Simulation summary

r²SCAN+rVV10 run on Ho₂S₃ (#12) (remark: 4f moments left out) finished: net moment = 0.00 μB/formula unit
r²SCAN+rVV10 run on NaNb2S4 (P2/m) finished: net magnetic moment = 0.00 μB per formula unit